First-principles data

Compound & Space group & Functional & α_V/3 (300 K, r2SCAN+U) [×10⁻⁶ K⁻¹] & r2SCAN+U mean CLTE, 300 K to 1000 K [×10⁻⁶ K⁻¹] & r2SCAN+U Grüneisen parameter γ at 300 K & (∂p/∂T)_V (300 K, r2SCAN+U) [MPa/K] \\
\hline
Fe2GeO4 & Fd-3m, #227 & r2SCAN+U, quasi-harmonic to first order & 6.6 & 7.9 & 1.21 & 3.59 \\